First-principles data

AuInSTe (space group I212121) was studied in PBEsol+D3 (remark: doubtful: it includes the strain energy of another functional's geometry), where its ΔH<sub>f</sub> equals -0.21 eV atom⁻¹.
Within r²SCAN+U, Mn3CrO8 (space group P63mc) (remark: without LO-TO splitting) is found to have an ω<sub>max</sub>(Γ) of 715 cm-1.
orthorhombic Ga1 N1 O1 Zn1 (space group #26) was studied in r2SCAN meta-GGA (remark: signs depend on the cell's orientation), where its electro-optical coefficient r13 equals 3.72 pm/V, its electro-optical coefficient r51 equals 2.91 pm/V, its electro-optical coefficient r33 equals 1.48 pm/V, its electro-optical coefficient r23 equals 0.87 pm/V and its electro-optical coefficient r42 equals 0.52 pm/V.
monoclinic Ca3 Cu2 Zn4 (space group #12) was studied in r2SCAN meta-GGA, where its C<sub>11</sub> equals 66.8 GPa, its C<sub>12</sub> equals 43.5 GPa, its C<sub>13</sub> equals 32.6 GPa, its C<sub>22</sub> equals 92.6 GPa, its C<sub>23</sub> equals 41.2 GPa and its C<sub>33</sub> equals 77.4 GPa.
Within r²SCAN+D3(BJ), hexagonal Pt2 Sr1 Zn3 (space group #191) is found to have a ΔH<sub>f</sub> of -0.65 eV atom⁻¹.
MgAg2ZnGa2 (space group P21/m) was studied in r2SCAN meta-GGA, where its (ρλ)_max (worst transport axis) equals 23.0 ×10⁻¹⁶ Ω m².
Within r2SCAN meta-GGA, cubic In1 Mo2 Ti1 (space group #225) is found to have a density ρ of 8.63 g/cm³, an energy relative to competing phases of 486 meV per atom, a cohesive energy of 4.29 eV atom⁻¹ and a density of states at the Fermi level of 1.06 per eV per atom.
monoclinic Br1 Nd1 S1 (space group #14) (at 600 K) was studied in r²SCAN+rVV10, where its lattice thermal conductivity equals 1.1 W/(m·K), its monoisotopic lattice thermal conductivity equals 1.1 W/(m·K), its lattice thermal conductivity at a grain size of 100 nm equals 0.95 W/(m·K), its thermal diffusivity of the lattice equals 0.74 mm²/s, its C<sub>V</sub> equals 1.46 MJ/(m³ K) and its heat-capacity-weighted anharmonic linewidth (% of frequency) equals 4.7.